| crystal | symmetry | theory | net moment per formula unit [μB] |
|---|---|---|---|
| Sr9Y2O12 | Cmmm | r²SCAN+rVV10 | 0.00 |
| B2 FeCo | - | PBE | 4.51 |